First-principles data

DFT-r2SCAN predicts that Y$_2$S$_6$O$_{21}$ in P-1 has an electron effective mass at 16° from the normal to the ac plane of 2.3 mₑ and an electron effective mass at 15° from the a axis of 3.3 mₑ.

r²SCAN+U gives MnTeO$_3$ in Pnma an electron effective mass along [001] of 0.80 mₑ, an electron effective mass along a of 1.1 mₑ and a m$_e$*[010] of 1.1 mₑ.

DFT-r2SCAN gives Dion–Jacobson perovskite RbSr$_2$Nb$_3$O$_{10}$ an electron eff. mass (ab plane) of 0.30 mₑ.

r²SCAN+rVV10 gives Sb$_2$TeS$_2$ in R3m an electron eff. mass (ab plane) of 0.40 mₑ and an electron effective mass along [001] of 0.99 mₑ.

r²SCAN+rVV10 predicts that Cs$_2$ZnTeS in P2$_1$/m has a m$_e$*[010] of 0.17 mₑ, an electron effective mass perpendicular to the bc plane of 0.38 mₑ and an electron effective mass along [001] of 0.67 mₑ.

r²SCAN+U predicts that Tl2UF6 in Immm has an electron effective mass along a of 14 mₑ.

DFT-r2SCAN gives Ba$_3$Ca$_2$Ge$_2$N$_6$ in C2/c a m$_e$* (5° from c*) of 0.36 mₑ, an electron effective mass at 5° from the a axis of 0.42 mₑ and a m$_e$*[010] of 0.44 mₑ.

DFT-r2SCAN gives YScW$_2$N$_6$ in C2/c a conduction-band effective mass at 6° from [10−1] of 0.76 mₑ, a m$_e$* (28° from c*) of 1.6 mₑ and a m$_e$*[010] of 3.0 mₑ.

r²SCAN+rVV10 predicts that PaHTe$_2$ in R3m has an electron eff. mass (ab plane) of 2.6 mₑ.

DFT-r2SCAN gives Na$_5$SnP$_3$ in P2$_1$/c a m$_e$* (3° from c*) of 0.68 mₑ, a m$_e$*[010] of 0.73 mₑ and an electron effective mass at 3° from the a axis of 1.5 mₑ.

DFT-r2SCAN predicts that Mg3NpN4 in I4/mmm has an electron eff. mass (ab plane) of 1.6 mₑ and an electron effective mass along [001] of 35 mₑ.

r²SCAN+rVV10 predicts that CaYAgTe2Se in Cmcm has an electron effective mass along a of 0.38 mₑ, a m$_e$*[010] of 0.93 mₑ and an electron effective mass along [001] of 1.2 mₑ.

DFT-r2SCAN gives LaHSe in P6$_3$/mmc an electron eff. mass (ab plane) of 0.41 mₑ and an electron effective mass along [001] of 0.51 mₑ.

r²SCAN+rVV10 gives tetragonal K$_2$SnCl$_6$ an electron eff. mass (ab plane) of 0.65 mₑ and an electron effective mass along [001] of 0.58 mₑ.

DFT-r2SCAN gives NaP$_4$N$_7$ in C2/c an electron effective mass perpendicular to the bc plane of 0.63 mₑ, a m$_e$*[010] of 1.2 mₑ and an electron effective mass along [001] of 1.8 mₑ.

DFT-r2SCAN gives Ca$_3$Ce$_2$ZrN$_6$ in C2/m a m$_e$* (4° from c*) of 3.3 mₑ, a m$_e$*[010] of 9.0 mₑ and an electron effective mass at 4° from the a axis of 9.1 mₑ.

r²SCAN+rVV10 predicts that (C2H6OS)(CHBr3) in Cc has a conduction-band effective mass at 2° from [10−1] of 2.0 mₑ, a m$_e$*[010] of 4.8 mₑ and a conduction-band effective mass at 18° from [101] of 7.0 mₑ.

r²SCAN+U predicts that ZnMnTeO6 in P-31c has an electron eff. mass (ab plane) of 2.3 mₑ and an electron effective mass along [001] of 3.7 mₑ.

r²SCAN+rVV10 gives Ba2GaScSe5 in Cmc2_1 an electron effective mass along a of 0.17 mₑ, an electron effective mass along [001] of 0.38 mₑ and a m$_e$*[010] of 0.89 mₑ.

DFT-r2SCAN gives SrAgHg$_2$F$_8$ in I-4m2 an electron eff. mass (ab plane) of 11 mₑ.

r²SCAN+rVV10 predicts that C$_6$H$_5$O$_3$N in P2$_1$ has a m$_e$*[010] of 1.6 mₑ, an electron effective mass along a of 6.0 mₑ and a m$_e$* (⊥ ab) of 10 mₑ.

DFT-r2SCAN gives BaGa$_2$TeO$_6$ in C2/c an electron effective mass m$_e$* at 21° from c of 1.6 mₑ, a m$_e$*[010] of 2.9 mₑ and a conduction-band effective mass at 5° from [101] of 5.5 mₑ.

DFT-r2SCAN gives BaCO3 in C2/c a m$_e$*[010] of 0.62 mₑ, an electron mass in a direction 16° away from the perpendicular to the b–c plane of 0.67 mₑ and an electron effective mass m$_e$* at 16° from c of 5.3 mₑ.

r²SCAN+U+rVV10 predicts that Tl$_2$CoBr$_4$ in P2$_1$/m has an electron effective mass m$_e$* at 20° from c of 4.2 mₑ, a m$_e$*[010] of 11 mₑ and an electron mass in a direction 20° away from the perpendicular to the b–c plane of 16 mₑ.

r²SCAN+rVV10 gives TlCaPS4 in P21/m a m$_e$* (⊥ ab) of 0.48 mₑ, an electron effective mass along a of 0.74 mₑ and a m$_e$*[010] of 0.81 mₑ.

r²SCAN+rVV10 predicts that K$_3$Pr$_2$HoSe$_6$ in C2/m has a m$_e$*[010] of 0.48 mₑ, an electron effective mass along a of 0.48 mₑ and a m$_e$* (⊥ ab) of 0.73 mₑ.

DFT-r2SCAN predicts that CaYCuS$_3$ in Pnma has a m$_e$*[010] of 0.48 mₑ, an electron effective mass along a of 1.4 mₑ and an electron effective mass along [001] of 2.2 mₑ.

DFT-r2SCAN predicts that Cu2PdCl4 in I4/m has an electron eff. mass (ab plane) of 3.8 mₑ and an electron effective mass along [001] of 5.1 mₑ.

DFT-r2SCAN gives PdAuF6 in P-1 a conduction-band effective mass at 5° from [1−11] of 1.7 mₑ and an electron effective mass along [1−1−1] of 4.7 mₑ.

DFT-r2SCAN gives Rb$_2$MoAs$_2$O$_9$ in P-1 a m$_e$* (14° from c*) of 1.8 mₑ and an electron effective mass m$_e$* (8° off the b-axis) of 12 mₑ.

r²SCAN+rVV10 predicts that CrSeS in P6$_3$mc has an electron eff. mass (ab plane) of 1.5 mₑ and an electron effective mass along [001] of 8.1 mₑ.

DFT-r2SCAN predicts that Ag$_4$HgGe$_2$S$_7$ in Cc has an electron effective mass along [101] of 0.15 mₑ and a m$_e$* perpendicular to that axis of 0.20 mₑ.